First-principles data

DFT-PBEsol run on monoclinic ZrTiMo2N2 (Pm) finished: conventional cell volume = 75.79 Å³, number of atoms in the cell = 6
DFT-r2SCAN run on orthorhombic HgCd3S4 (Amm2) finished: cell volume V = 408.9 Å³, number of formula units Z = 2
DFT (LDA) run on CsRbSrSn2S4 (Cm) finished: unit cell volume (Z = 2) = 516.2 Å³
r2SCAN+rVV10 run on orthorhombic PbLuO2Br (Cmcm) finished: unit cell volume = 383.4 Å³, number of formula units Z = 4
DFT-r2SCAN run on SiSe2 (P3121) finished: unit cell volume (9 atoms) = 231.4 Å³
DFT-r2SCAN run on monoclinic CaGaSb2 (P2_1/m) finished: volume of the conventional unit cell (8 atoms) = 216.1 Å³, volume per atom = 27.01 Å³
MS2 run on NaBeBi (P63/mmc) finished: unit cell volume = 146.4 Å³, number of atoms in the cell = 6
MACE-MPA-0 (machine-learned potential) run on cubic K2YO6I (Fm-3m) finished: volume of the unit cell = 584.2 Å³, number of formula units Z = 4
rVV10 run on LaY2F3At6 (Cm) finished: cell volume (24 atoms) = 747.7 Å³
r2SCAN+rVV10 run on tetragonal Co2(AsO4)F (I4_1/amd) finished: unit cell volume (Z = 4) = 385.9 Å³, volume per atom = 12.06 Å³
r2SCAN+rVV10 run on CsAu2Bi (P4/nmm) finished: volume of the unit cell = 273.0 Å³, number of atoms in the cell = 8
DFT-r2SCAN run on cubic Nd3GeN (Pm-3m) finished: volume of the conventional unit cell (Z = 1) = 117.3 Å³, volume per atom = 23.46 Å³
DFT-r2SCAN run on tetragonal HgMoIr2 (P4/mmm) finished: cell volume V = 63.68 Å³, number of formula units Z = 1
PET-OMat-S (machine-learned potential) run on rhombohedral Mg5STe4 (R3m) finished: cell volume (hexagonal axes) = 961.6 Å³, number of formula units Z = 3
HSE12 run on hexagonal HfNbP (P-62m) finished: unit cell volume (Z = 3) = 148.8 Å³
DFT-r2SCAN run on hexagonal CrSi2 finished: unit cell volume (Z = 3) = 104.2 Å³
DFT-PBEsol run on monoclinic MgCu2SiS2TeSe (Cm) finished: unit cell volume (Z = 2) = 335.5 Å³, volume per atom = 20.97 Å³
DFT-PBE run on Mn2IrSi2 (Pnnm) finished: volume of the unit cell = 271.2 Å³, number of atoms in the cell = 20
DFT-r2SCAN run on hexagonal FeCo5 (P-62m) finished: conventional cell volume (Z = 1) = 65.01 Å³
DFT-r2SCAN run on hexagonal PaPtP (P-6m2) finished: unit-cell volume = 56.88 Å³, number of formula units Z = 1
Stillinger-Weber (force field) run on monoclinic HgZn3Se4 (Cm) finished: unit-cell volume = 384.0 Å³, number of formula units Z = 2, volume per atom = 24.00 Å³
DFT-PBE run on PbCdHgSn2S5 (I4mm) (remark: doubtful: the cells may differ in a second way, such as a distortion that only some of them made, so their differences needn't come from the stated change) finished: unit cell volume = 482.8 Å³, number of atoms in the cell = 20, volume per atom = 24.14 Å³
PET-OMAD-S (machine-learned potential) run on monoclinic Sn6SeTe5 (P2/m) finished: volume of the unit cell (Z = 1) = 362.1 Å³
Stillinger-Weber (force field) run on orthorhombic Cd4Se2STe (Pmm2) finished: unit cell volume (8 atoms) = 227.0 Å³, volume per atom = 28.37 Å³
DFT-r2SCAN run on tetragonal WPt4 (I4/m) finished: conventional cell volume = 152.1 Å³, number of formula units Z = 2
r2SCAN+D4 run on rhombohedral (HF)3(NF3) (R3) finished: unit cell volume (hexagonal axes) = 398.4 Å³, number of atoms in the cell = 30
r2SCAN+rVV10 run on 2H-TaTe2 finished: volume of the unit cell = 165.5 Å³, number of atoms in the cell = 6
PET-OMAD-S+D3(BJ) (machine-learned potential) run on tetragonal Ag2HgSnSe4 (I-42m) finished: unit cell volume = 422.2 Å³, number of atoms in the cell = 16, volume per atom = 26.39 Å³
DFT-r2SCAN run on orthorhombic MoZr2TiSi8 (Amm2) finished: unit-cell volume (24 atoms) = 369.4 Å³
DFT-r2SCAN run on cubic Sr2ZnTeO6 (Fm-3m) finished: conventional cell volume (40 atoms) = 502.4 Å³, volume per atom = 12.56 Å³
DFT-PBEsol run on cubic Hf2MoPt (Fm-3m) finished: volume of the conventional unit cell = 278.1 Å³, number of formula units Z = 4
TM run on hexagonal AgAlB4 (P6/mmm) finished: cell volume V = 55.09 Å³, number of formula units Z = 1